Calculated properties

Task: estimate the PET-OMat-S (machine-learned potential) result for NiCuAl (space group F-43m).
Answer: volume of the conventional unit cell 172.0 Å³ and number of atoms in the cell 12

Q: What does DFT-r2SCAN give for K2MnH6 (space group Fm-3m)?
A: The cell volume (36 atoms) is 539.2 Å³.

Q: What does MACE-MPA-0 (machine-learned potential) give for LuH<sub>3</sub>O<sub>3</sub> (space group P6<sub>3</sub>, #173)?
A: The unit cell volume (14 atoms) is 115.7 Å³ and the volume per atom is 8.266 Å³.

Q: What does r2SCAN+SOC give for TaW5Ti2 (space group I4/mmm)?
A: The cell volume (16 atoms) is 257.1 Å³.

Task: estimate the DFT-PBEsol result for IrAuIn<sub>2</sub> (space group Fm-3m, #225).
Answer: unit cell volume (Z = 4) 285.2 Å³ and volume per atom 17.82 Å³

Q: What does PET-OMat-S (machine-learned potential) give for Al<sub>2</sub>SbAs (space group P-4m2, #115)?
A: The unit cell volume is 320.9 Å³, the number of formula units Z is 3 and the volume per atom is 26.74 Å³.

Task: estimate the r2SCAN+rVV10 result for Fr<sub>2</sub>Rb<sub>5</sub>O<sub>2</sub>Br<sub>3</sub> (space group I4/mmm, #139).
Answer: unit-cell volume 854.2 Å³ and number of atoms in the cell 24

Q: What does DFT-r2SCAN give for PtAl4Si (space group P4/mmm)?
A: The volume of the unit cell (6 atoms) is 104.3 Å³.

Task: estimate the r2SCAN+rVV10 result for Li<sub>6</sub>Ba<sub>2</sub>Mg (space group C2/m, #12).
Answer: volume of the unit cell 556.6 Å³ and number of formula units Z 2

Task: estimate the PBE+D3(BJ) result for zinc blende gallium bismuthide (space group F-43m, #216).
Answer: cell volume V 260.8 Å³, number of formula units Z 4 and volume per atom 32.61 Å³

Q: What does PET-OMat-S (machine-learned potential) give for Mg<sub>4</sub>Ir<sub>4</sub>Ga<sub>2</sub>SiGe (space group I4mm, #107)?
A: The cell volume (24 atoms) is 420.4 Å³.

Task: estimate the PET-OMat-S (machine-learned potential) result for La2ScAlO6 (space group I4/m).
Answer: unit-cell volume (Z = 2) 245.2 Å³

Task: estimate the DFT (LDA) result for TiIrO<sub>4</sub> (space group Cmmm, #65).
Answer: unit cell volume 123.1 Å³ and number of atoms in the cell 12

Task: estimate the DFT-r2SCAN result for KIrTe<sub>2</sub> (space group P-3m1, #164).
Answer: conventional cell volume (Z = 1) 112.9 Å³

Task: estimate the DFT-r2SCAN result for Ni<sub>2</sub>Sc<sub>3</sub>B<sub>2</sub>N<sub>3</sub> (space group I4/mmm, #139).
Answer: conventional cell volume (Z = 2) 206.8 Å³

Task: estimate the DFT-r2SCAN result for Sc<sub>2</sub>CoAuGa<sub>4</sub> (space group Amm2, #38).
Answer: volume of the conventional unit cell 263.2 Å³, number of atoms in the cell 16 and volume per atom 16.45 Å³

Task: estimate the DFT-r2SCAN result for tantalum pentoxide (space group Pbam, #55).
Answer: cell volume (Z = 2) 242.0 Å³ and volume per atom 17.29 Å³

Q: What does r2SCAN+U give for BiWO<sub>4</sub> (space group Pna2<sub>1</sub>, #33)?
A: The conventional cell volume (24 atoms) is 331.0 Å³.

Q: What does MACE-MPA-0 (machine-learned potential) give for niobium pentoxide (space group Pnma, #62)?
A: The unit-cell volume is 417.7 Å³ and the number of formula units Z is 4.

Task: estimate the PET-OMat-S (machine-learned potential) result for BaMg2Ge2 (space group I4/mmm).
Answer: volume of the unit cell (10 atoms) 251.8 Å³ and volume per atom 25.18 Å³

Task: estimate the PET-OMat-S (machine-learned potential) result for Ce<sub>5</sub>P<sub>4</sub>S (space group Immm, #71).
Answer: unit-cell volume (20 atoms) 482.0 Å³

Q: What does DFT-r2SCAN give for tetragonal PrRu2P2 (space group I4/mmm)?
A: The unit-cell volume (10 atoms) is 172.7 Å³.

Q: What does r2SCAN+U+rVV10 give for Lu<sub>3</sub>CuO<sub>6</sub> (space group P-1, #2)?
A: The unit-cell volume (10 atoms) is 120.7 Å³ and the volume per atom is 12.07 Å³.

Task: estimate the DFT-r2SCAN result for V2Cl5F (space group Fdd2).
Answer: volume of the conventional unit cell (64 atoms) 1463 Å³

Task: estimate the DFT-PBE result for Ruddlesden-Popper K<sub>3</sub>Zn<sub>2</sub>F<sub>7</sub>.
Answer: cell volume V 367.4 Å³ and number of formula units Z 2

Q: What does DFT-PBEsol give for MgZn<sub>2</sub>S<sub>2</sub>Te (space group Imm2, #44)?
A: The cell volume (12 atoms) is 278.1 Å³.

Task: estimate the PET-OMat-S (machine-learned potential) result for Cs<sub>2</sub>LiTe<sub>3</sub> (space group Cmcm, #63).
Answer: unit-cell volume (Z = 4) 1156 Å³ and volume per atom 48.15 Å³

Task: estimate the PET-OMat-S (machine-learned potential) result for Zr<sub>3</sub>CN<sub>2</sub> (space group P-3m1, #164).
Answer: cell volume 149.6 Å³ and number of formula units Z 2

Q: What does DFT-r2SCAN give for Na<sub>2</sub>FeGeS<sub>4</sub> (space group I-4, #82)?
A: The cell volume V (16 atoms) is 367.8 Å³.

Task: estimate the DFT-r2SCAN result for cadmium tin nitride (space group I4<sub>1</sub>/amd, #141).
Answer: unit cell volume (Z = 4) 207.8 Å³ and volume per atom 12.99 Å³

Q: What does DFT-r2SCAN give for triclinic BeAg2SiTeSe3 (space group P1, #1)?
A: The cell volume V (8 atoms) is 189.5 Å³ and the volume per atom is 23.69 Å³.

Q: What does WC give for Zr<sub>3</sub>TiC (space group Pm-3m, #221)?
A: The unit cell volume is 92.87 Å³ and the number of formula units Z is 1.